{"compound": "Rb2PaI4Br2", "space_group": "C2/m", "method": "r2SCAN+rVV10", "energy above hull [meV/atom]": 6, "cohesive energy [eV/atom]": 3.52, "density [g/cm³]": 4.73, "formation energy with spin-orbit coupling [eV/atom]": -1.587}
{"compound": "LiTaSiO5", "space_group": "C2/c", "method": "r2SCAN meta-GGA", "energy above hull [meV/atom]": 6, "cohesive energy [eV/atom]": 6.53, "density [g/cm³]": 5.14, "formation energy with spin-orbit coupling [eV/atom]": -2.978}
{"compound": "NiCoFeF6", "space_group": "P4_2nm", "method": "r2SCAN+U", "energy above hull [meV/atom]": 3, "density [g/cm³]": 4.54}
{"compound": "K2ZnPb", "space_group": "Cmcm", "method": "r2SCAN meta-GGA", "energy above hull [meV/atom]": 2, "cohesive energy [eV/atom]": 1.72, "density [g/cm³]": 4.00, "formation energy with spin-orbit coupling [eV/atom]": -0.230}
{"compound": "CuAl2Cl8", "space_group": "P2_1/c", "method": "r2SCAN+U+rVV10", "energy above hull [meV/atom]": 33, "density [g/cm³]": 2.39}
{"compound": "La6AtO12", "space_group": "R-3", "method": "r2SCAN meta-GGA", "energy above hull [meV/atom]": 0.0, "density [g/cm³]": 6.47, "formation energy with spin-orbit coupling [eV/atom]": -3.035}
{"compound": "alpha-V2O5", "expt.": "cohesive energy 5.6292 eV per atom (0 K), density 3.36 g/cm³ (293 K)", "method": "r2SCAN+rVV10", "energy above hull [meV/atom]": 13, "cohesive energy [eV/atom]": 5.94, "density [g/cm³]": 3.50}
{"compound": "Rb2SrAg2H6", "space_group": "R-3m", "method": "r2SCAN meta-GGA", "energy above hull [meV/atom]": 50, "cohesive energy [eV/atom]": 2.32, "density [g/cm³]": 3.74}
{"compound": "Ni3(BO3)2", "space_group": "Pnnm", "method": "r2SCAN+U", "energy above hull [meV/atom]": 0.0, "density [g/cm³]": 4.86}
{"compound": "MnN", "space_group": "P-1", "method": "r2SCAN meta-GGA", "energy above hull [meV/atom]": 68, "cohesive energy [eV/atom]": 4.53, "density [g/cm³]": 5.06}
{"compound": "Ba2AcNpS6", "space_group": "P2_1/c", "method": "r2SCAN+rVV10", "energy above hull [meV/atom]": 101, "cohesive energy [eV/atom]": 5.30, "density [g/cm³]": 5.24, "formation energy with spin-orbit coupling [eV/atom]": -2.144}
{"compound": "Cs2KPtO2", "space_group": "Pnnm", "method": "r2SCAN+rVV10", "energy above hull [meV/atom]": 55, "cohesive energy [eV/atom]": 3.45, "density [g/cm³]": 5.87, "formation energy with spin-orbit coupling [eV/atom]": -1.061}